First-principles data

| Crystal | Symmetry | Functional | Result |
|---|---|---|---|
| matlockite-type SrFBr | P4/nmm | DFT (PBEsol) | cell volume V (6 atoms) 127.6 Å³ |
| La3Ir2Zn | Pnma, orthorhombic | DFT (r2SCAN) | unit cell volume (Z = 4) 610.1 Å³ |
| Mo3WReS9Te | Cm, monoclinic | HSE06+D3(BJ) | cell volume V (Z = 2) 521.1 Å³ |
| vanadia (V2O5) | I41, tetragonal | DFT (r2SCAN) | volume of the unit cell (28 atoms) 653.8 Å³; volume per atom 23.35 Å³ |
| Lu2Ni2In | P4/mbm, tetragonal | DFT (r2SCAN) | unit-cell volume (Z = 2) 186.1 Å³ |
| ZrRuAl | P-62m, hexagonal | DFT (r2SCAN) | cell volume 152.8 Å³; number of formula units Z 3 |
| Au3O2 | R-3m, rhombohedral | DFT (r2SCAN) | unit cell volume (hexagonal axes, 15 atoms) 246.9 Å³ |
| ordered Zr0.25Ti0.75AuAl | C2/m, monoclinic | PET-OMat-S (machine-learned potential) | unit cell volume (24 atoms) 408.1 Å³; volume per atom 17.00 Å³ |
| BaMn2PAs | I4mm, tetragonal | DFT (PBEsol) | unit cell volume (Z = 2) 185.7 Å³ |
| Cu4Cd2HfSnS8 | Amm2, orthorhombic | hybrid DFT (HSE06) | conventional cell volume 687.4 Å³; number of formula units Z 2 |
| La3Zn3SbSi2O14 | P321, trigonal | DFT (r2SCAN) | unit cell volume (Z = 1) 305.7 Å³ |
| TaWMo2 | Fm-3m, cubic | rSCAN | cell volume V 258.4 Å³; number of formula units Z 4 |
| ZrTiO4 | Pmc21 | DFT (PBEsol) | volume of the conventional unit cell 221.0 Å³; number of atoms in the cell 12; volume per atom 18.41 Å³ |
| α-magnesium dihydride | P42/mnm, tetragonal | DFT (PBEsol) | volume of the unit cell (Z = 2) 60.14 Å³ |
| In2BiS | R-3m, rhombohedral | rMS-RPBEl | unit-cell volume (hexagonal axes, Z = 3) 321.2 Å³ |
| BaAu4Sb2 | R-3m, rhombohedral | r2SCAN+rVV10 | volume of the unit cell (hexagonal axes) 506.9 Å³; number of atoms in the cell 21; volume per atom 24.14 Å³ |
| ordered Ba0.2Sr0.8 | R-3m, rhombohedral | DFT (r2SCAN) | cell volume (hexagonal axes, 15 atoms) 887.1 Å³ |
| Sr2TiOsO6 | Fm-3m, cubic | SCAN+rVV10 | cell volume (Z = 4) 481.2 Å³ |
| Tl2InMoF6 | Pmmn, orthorhombic | r2SCAN+U | cell volume V 409.4 Å³; number of formula units Z 2; volume per atom 20.47 Å³ |
| BaSr4N2O2 | C2/m, monoclinic | r2SCAN+D3(BJ) | volume of the unit cell 385.2 Å³; number of atoms in the cell 18 |
| NaInP2Se3S3 | P1, triclinic | HSE06+D3 | unit cell volume (10 atoms) 243.7 Å³ |
| Mg3Zn2O5 | I4/mmm | DFT (PBEsol) | unit cell volume 190.4 Å³; number of atoms in the cell 20 |
| AgSiTe2 | Pc, monoclinic | r2SCAN+rVV10 | volume of the conventional unit cell 473.4 Å³; number of atoms in the cell 16 |
| BeGaAlGeN4 | I-4, tetragonal | HSEsol | unit cell volume (Z = 2) 157.4 Å³; volume per atom 9.840 Å³ |